tetragonal Zn₃CoN (space group P4/mmm, no. 123) / LDA (VWN) / net magnetic moment per f.u. 0.44 Bohr magnetons
monoclinic CaSb₃S₃Br₅ (space group Pm, no. 6) / r2SCAN+rVV10 / net magnetic moment per f.u. 0.00 Bohr magnetons
red bronze KMo3O9 (space group C2/m) / r2SCAN+rVV10 / net magnetic moment per f.u. 0.00 Bohr magnetons
tetragonal AlMoCo₆ (space group P4/mmm, no. 123) / LDA / net magnetic moment per f.u. 0.39 Bohr magnetons
CaPdN (space group P4/mmm) / r2SCAN / net magnetic moment per f.u. 0.00 Bohr magnetons
BaRh8Ga6Bi2 (space group P4/mmm) / r2SCAN / net magnetic moment per f.u. 0.00 Bohr magnetons
cubic Zr₂Fe₃Ni (space group P4̄3m, no. 215) / r2SCAN / net magnetic moment per f.u. 5.17 Bohr magnetons
FeCoPd (space group P3m1) / TPSS (remark: another spin order may be lower) / net magnetic moment per f.u. 4.90 Bohr magnetons
tetragonal Gd₂O₂(SeO₄) (space group I4̄2m, no. 121) / r2SCAN / net magnetic moment per f.u. 0.00 Bohr magnetons
tetragonal Mo₄TcSiB₂ (space group I4/mcm, no. 140) / r2SCAN / net magnetic moment per f.u. 0.00 Bohr magnetons
rhombohedral NiMn (space group R3̄m, no. 166) / PBE (remark: doubtful; another spin order may be lower) / net magnetic moment per f.u. 0.73 Bohr magnetons
Cs3Rb(O2)4 (space group I-42m) / r2SCAN+rVV10 / net magnetic moment per f.u. 0.00 Bohr magnetons
Y7Mn8ScTe8O48 (space group P-1) / r2SCAN+U (remark: the magnetic order is undecided) / net magnetic moment per f.u. 0.00 Bohr magnetons
tetragonal Sr₅Sn₂Bi (space group I4/mcm, no. 140) / PBEsol (remark: the magnetic order is undecided) / net magnetic moment per f.u. 0.30 Bohr magnetons
Cu2Sb-type MnAlGe (space group P4/nmm, no. 129) / LDA / net magnetic moment per f.u. 1.96 Bohr magnetons
Zr2NiRu (space group Fm-3m) / r2SCAN / net magnetic moment per f.u. 0.00 Bohr magnetons
tetragonal NdPt₂B₂C (space group I4/mmm, no. 139) / r2SCAN (remark: 4f moments left out) / net magnetic moment per f.u. 0.00 Bohr magnetons
monoclinic Li₂V₃BiO₈ (space group C2/c, no. 15) / r2SCAN / net magnetic moment per f.u. 0.00 Bohr magnetons
tetragonal Ta₂O₃F₄ (space group P4/m, no. 83) / HSE06 / net magnetic moment per f.u. 0.00 Bohr magnetons
orthorhombic Fe₂PtPd (space group Pmmm, no. 47) / revPBE (remark: another spin order may be lower) / net magnetic moment per f.u. 6.5 Bohr magnetons
tetragonal Hf₃O₄(CO₄) (space group I4̄2m, no. 121) / r2SCAN / net magnetic moment per f.u. 0.00 Bohr magnetons
cubic Y₁₂Co₆Ni (space group Im3̄, no. 204) / r2SCAN / net magnetic moment per f.u. 0.23 Bohr magnetons
cubic CrAu₇ (space group Fm3̄m, no. 225) / r2SCAN / net magnetic moment per f.u. 4.51 Bohr magnetons
orthorhombic Mg₂Pd₅Cu (space group Pbam, no. 55) / r2SCAN / net magnetic moment per f.u. 0.00 Bohr magnetons